Computed values

triclinic V3O2F6 (P-1) by r2SCAN+U → slope of Eg versus pressure -28.1 meV/GPa, calculated ∂Eg/∂(ln V) 2.47 eV, calculated volume deformation potential of the minimum direct band gap 1.41 eV, d ln M/d ln V 0.09, hydrostatic bulk modulus 87.9 GPa